With r²SCAN, we obtain for FrLa(SeO4)2 (P-3) a calculated band gap E_g of 5.0 eV.
Calculations on ordered Mg0.5Cd0.25Zn0.25Se (P-4m2, no. 115) with r²SCAN yield a calculated band gap E_g of 2.2 eV.
With HSE, we obtain for Ho3N4OP (I4/mcm, no. 140) (remark: 4f levels left out) a calculated band gap E_g of 2.7 eV.
Calculations on Na2O6PV (P2_1/c, no. 14) with HSE yield a calculated band gap E_g of 5.0 eV.
With GGA-PBEsol, we obtain for tetragonal perovskite strontium hafnate ((001) biaxial strain, ε = +1%) a calculated band gap E_g of 4.1 eV. When unstrained SrHfO3 (cubic perovskite, Pm-3m) is measured, the band gap is 6.1 eV.
With DD-r2SCANH with spin-orbit coupling, we obtain for AgBrHgS (Pmma, no. 51) a calculated band gap E_g of 2.8 eV.
Calculations on the (110) surface of InGaAlP3 (Cmc21) (3.9 Å film) with HISS yield a calculated band gap E_g of 3.3 eV.
Calculations on ordered Ga0.75Al0.25As0.25Sb0.75 (R3m, no. 160) (same cell size and shape as Ga3AlPSb3) with HSE yield a calculated band gap E_g of 0.2 eV.
Calculations on C6H10CuN8O6 (P-1, no. 2) with HSE yield a calculated band gap E_g of 4.1 eV.
Calculations on In3Ga4AlAs8 (Pm) with HSE yield a calculated band gap E_g of 0.7 eV.
Calculations on a (100)-oriented surface of Al6As5P (C2, no. 5) (6.0 Å thick) with TASK yield a calculated band gap E_g of 1.0 eV.
With HSE, we obtain for Ag2F8GaSr (P2/m, no. 10) a calculated band gap E_g of 0.8 eV.
Calculations on CaIn2S3O (Cm) with DD-RSH-CAM yield a calculated band gap E_g of 3.1 eV.
With r2SCAN+rVV10, we obtain for LaSbY (P4/nmm, no. 129) a calculated band gap E_g of 0.0 eV.
With revTPSS, we obtain for jeppeite (potassium hexatitanate) a calculated band gap E_g of 3.0 eV. As measured, it has a band gap of 3.5 eV (powder).
Calculations on AgCa3CuMg (I4/mmm, no. 139) with HSE yield a calculated band gap E_g of 0.0 eV.
Calculations on ordered GaSb0.125As0.875 (F-43m, no. 216) with HSE yield a calculated band gap E_g of 0.9 eV.
Calculations on Cu4O5Pt (P2/m, no. 10) with HSE yield a calculated band gap E_g of 2.0 eV.
Calculations on AgAuCl6 (P312, no. 149) (pressurized to 0.5 GPa) with ωB97X (remark: doubtful) yield a calculated band gap E_g of 5.5 eV.
With r2SCAN+SOC, we obtain for Nb2V3Al (R-3m) (+1.2% biaxial strain in the (11-20) plane) a calculated band gap E_g of 0.0 eV.
Calculations on Ga2LaNi4Y (P-6m2, no. 187) with HSE yield a calculated band gap E_g of 0.0 eV.
With MGGAC, we obtain for NbNi2Cu (P4/mmm) (on the lattice of NbIr2Cu) a calculated band gap E_g of 0.0 eV.
Calculations on Ca2Al2O5 (Ima2) with HSE yield a calculated band gap E_g of 5.3 eV.
With HSE, we obtain for DyAsO4 (I41/amd) (remark: 4f levels left out) a calculated band gap E_g of 6.1 eV.
Calculations on AgAsSc2Se2 (I-4m2, no. 119) (+3% uniaxial deformation along [100]) with optB86b-vdW yield a calculated band gap E_g of 1.0 eV.
With PBEsol+DMFT, we obtain for MoNbP3V (R3, no. 146) ((0001) biaxial strain, ε = -1.6%) a calculated band gap E_g of 0.0 eV.
Calculations on a random mixed crystal of CuSc0.9Al0.1O2 (P6_3/mmc, no. 194) with HSE yield a calculated band gap E_g of 3.6 eV.
Calculations on Ba2K3NpSe6 (C2/m, no. 12) with HSE yield a calculated band gap E_g of 1.0 eV.
Calculations on Tl2Fe2Br7 (Cm) with HSE yield a calculated band gap E_g of 2.4 eV.
Calculations on As2MgO8Zn2 (P2_1/c, no. 14) with r²SCAN yield a calculated band gap E_g of 3.6 eV.
With GW (G₀W₀@r2SCAN), we obtain for Na3VO4·3H2O (R3, no. 146) a calculated band gap E_g of 7.1 eV.
With optB86b-vdW, we obtain for BaYAgSTe2 (Cmcm) a calculated band gap E_g of 0.7 eV.